Calculated properties

Sc2MgO4 (R3m) / ωB97X / theoretical smallest direct gap: 10.31 eV